Simulation summary

Calculations on CuAl4 (I4/m) with r2SCAN yield a mean net atomic charge of Cu from Bader analysis of -0.85 e and a mean net atomic charge of Al from Bader analysis of 0.21 e.
With r2SCAN, we obtain for Ba3Mg7Ga4 (C2/m) a mean net atomic charge of Ba from Bader analysis of 1.07 e, a mean net atomic charge of Mg from Bader analysis of 1.02 e and a mean net atomic charge of Ga from Bader analysis of -2.58 e.
Calculations on FeSc$_2$NpO$_8$ (Cmmm) with r2SCAN+U yield a mean net atomic charge of Fe from Bader analysis of 1.97 e, a mean net atomic charge of Sc from Bader analysis of 2.12 e, a mean net atomic charge of Np from Bader analysis of 2.98 e and a mean net atomic charge of O from Bader analysis of -1.15 e.
Calculations on LaNi$_2$SnGe (P4/nmm) with r2SCAN yield a mean net atomic charge of La from Bader analysis of 1.54 e, a mean net atomic charge of Ni from Bader analysis of -0.49 e, a mean net atomic charge of Sn from Bader analysis of -0.07 e and a mean net atomic charge of Ge from Bader analysis of -0.49 e.
Calculations on Ag$_4$InGa$_4$ (P4$_2$/nmc) with r2SCAN yield a mean net atomic charge of Ag from Bader analysis of -0.22 e, a mean net atomic charge of In from Bader analysis of 0.44 e and a mean net atomic charge of Ga from Bader analysis of 0.11 e.
Calculations on La$_5$PTe$_4$ (I4/mmm) with r2SCAN+rVV10 yield a mean net atomic charge of La from Bader analysis of 1.53 e, a mean net atomic charge of P from Bader analysis of -1.88 e and a mean net atomic charge of Te from Bader analysis of -1.44 e.
With r2SCAN+rVV10, we obtain for C$_{12}$H$_{14}$Br$_2$CdN$_2$ (P2$_1$/c) a mean net atomic charge of N from Bader analysis of -1.33 e, a mean net atomic charge of H from Bader analysis of 0.06 e, a mean net atomic charge of Cd from Bader analysis of 1.15 e, a mean net atomic charge of C from Bader analysis of 0.16 e and a mean net atomic charge of Br from Bader analysis of -0.63 e.
Calculations on KTl$_2$InCl$_6$ (R$\bar{3}$) with r2SCAN+rVV10 yield a mean net atomic charge of K from Bader analysis of 0.86 e, a mean net atomic charge of Tl from Bader analysis of 0.77 e, a mean net atomic charge of In from Bader analysis of 1.76 e and a mean net atomic charge of Cl from Bader analysis of -0.69 e.